Calculated properties

Calculations on orthorhombic Cd2Mg2S3Te (Pmmm) with r2SCAN yield a cell volume V (8 atoms) of 170.7 Å³.
With r2SCAN, we obtain for 4H-gold (P6_3/mmc) a unit-cell volume of 70.20 Å³ and a number of atoms in the cell of 4.
With r2SCAN, we obtain for orthorhombic cesium lithium iodide (CsLiI2) (Immm) a unit cell volume of 688.0 Å³ and a number of atoms in the cell of 16.
With PBEsol, we obtain for rhombohedral Ir-Rh-Ni-Al compound IrRhNi2Al4 (R-3m) a unit cell volume (hexagonal axes, Z = 3) of 303.5 Å³.
With r2SCAN, we obtain for monoclinic titanium telluride (Ti3Te4) (C2/m) a unit cell volume (14 atoms) of 340.7 Å³.
With PET-MAD-S 1.6 (machine-learned potential), we obtain for SiSn (Imm2) a unit cell volume of 228.8 Å³ and a number of formula units Z of 4.
Calculations on orthorhombic NaFeOSe (Pna2_1) with r2SCAN yield a volume of the unit cell of 310.7 Å³ and a number of atoms in the cell of 16.
With r2SCAN, we obtain for monoclinic barium gold gallium selenide (BaAuGaSe3) (C2/m) a volume of the conventional unit cell (24 atoms) of 682.3 Å³.